First-principles data

* AsVSe4 [P-6m2]: DFT (LDA) (remark: another spin order may be lower) magnetic moment per formula unit 0.85 μB
* C15 TaV2 [No. 227]: DFT-PBE net moment 0.00 μB/formula unit
* Ba2RuAlO6 [Fm-3m]: r2SCAN+D3(BJ) (remark: not the ground state) magnetic moment 3.0 μB/formula unit
* Hf4ZnPb2 [No. 65]: r2SCAN+rVV10 total magnetic moment 0.00 μB/formula unit
* In2SbAs [No. 19]: r2SCAN+rVV10 net moment 0.00 μB/formula unit
* Mg2MnH7 [Cmcm]: DFT-r2SCAN total magnetic moment 0.00 μB per formula unit
* Hf2CrMn3 [R-3m]: DFT-r2SCAN (remark: doubtful) magnetic moment 3.07 μB per formula unit
* GdHSe [P-6m2]: DFT-r2SCAN total magnetization 0.00 μB per formula unit
* MgMn3SeSTe2 [Pm]: DFT (LDA) (remark: not the ground state) magnetic moment 14.95 μB/formula unit
* Pr6Dy9H4O15F11 [No. 8]: DFT-r2SCAN (remark: 4f moments left out) net moment per formula unit 0.00 μB
* FeCu3 [Cmcm]: DFT-r2SCAN magnetic moment 0.00 μB/formula unit
* ScTe2 [No. 164]: r2SCAN+rVV10 magnetic moment 0.00 μB/formula unit
* La4Se7S [No. 1]: r2SCAN+rVV10 total spin moment 0.00 μB/formula unit
* Al(OH)2F [P21/c]: r2SCAN+rVV10 total magnetic moment 0.00 μB/formula unit
* FeCo7 [No. 47]: DFT-r2SCAN total magnetic moment per formula unit 15.61 μB
* CsAg2F5 [No. 15]: DFT-r2SCAN net magnetic moment 0.00 μB per formula unit
* Ni3Be2Si4 [I4/mmm]: DFT-r2SCAN magnetic moment per formula unit 0.00 μB
* Cu2ZnSiO4 [No. 164]: DFT-PBEsol magnetic moment 0.00 μB/formula unit
* KNaTe [No. 62]: r2SCAN+rVV10 net moment 0.00 μB/formula unit
* lithium orthovanadate (Li3VO4) [No. 215]: DFT-r2SCAN total magnetic moment 0.00 μB per formula unit
* thallium antimony sulfide (TlSbS2) [No. 11]: DFT-HSE06 magnetic moment per formula unit 0.00 μB
* sodium iridate (Na2IrO3) [No. 12]: BEEF-vdW net magnetic moment 1.00 μB/formula unit
* Mn3FeP4O16 [No. 6]: DFT-r2SCAN total magnetic moment 1.01 μB per formula unit
* CaGeF6 [No. 148]: DFT-r2SCAN total spin moment 0.00 μB/formula unit